Formula  Space group  Theory  Assured p-type complexity factor at the HSE06 level  Assured valence-band density of states effective mass at the HSE06 level [m_e]  Smallest HSE06 direct gap between the first and second conduction bands near the band edge (up to 5 eV) [eV]  Heavier-carrier mean m* from HSE06 [m_e]  Directional contrast between electrons and holes in HSE06
Zn$_2$SrN$_2$  P$\bar{3}$m1  HSE  2.5  1.40  2.57  0.75  2.1